Crystal	Symmetry	System	Method	Surface energy γ [J/m2]
(11-3) Sr2GdMoO6 surface	P21/c	-	r2SCAN meta-GGA	0.99
Zr36O37	Amm2	(031) surface	r2SCAN meta-GGA	1.73